First-principles data

compound; symmetry; functional; result
TaBO4; I41/amd; r²SCANh; cell volume V (24 atoms) 210.7 Å³
MgTaNbO6; P-421m; r²SCAN; "unit cell volume 205.2 Å³; number of atoms in the cell 18"
SnSiO4; F-43m; DFT-LDA; unit-cell volume (24 atoms) 516.9 Å³
IrAl6Si2; P-62m; MS-B86bl; "cell volume V (9 atoms) 144.7 Å³; volume per atom 16.07 Å³"
PbInGaO4; Imma; MACE-MPA-0+D3(BJ) (machine-learned potential); "conventional cell volume 390.6 Å³; number of atoms in the cell 28"
CaSn; Cmcm; PET-OMat-S (machine-learned potential); "unit-cell volume 246.4 Å³; number of formula units Z 4; volume per atom 30.80 Å³"
RbLaNb2O7; P4/mmm; r²SCAN; cell volume (11 atoms) 168.5 Å³
LuAgF4; Pnma; HSE; "unit cell volume 311.3 Å³; number of atoms in the cell 24; volume per atom 12.97 Å³"
Cd5SSe4; R3m; r²SCAN-L; "unit cell volume (hexagonal axes) 855.2 Å³; number of formula units Z 3; volume per atom 28.51 Å³"
K2SbCl3F2; P212121; r²SCAN; cell volume V (32 atoms) 800.3 Å³
C16 CuAl2; -; vdW-DF2; unit cell volume (12 atoms) 190.0 Å³
Cu6GaAlF12; R-3m; PET-MAD-S 1.6 (machine-learned potential); "unit cell volume (hexagonal axes) 822.2 Å³; number of atoms in the cell 60"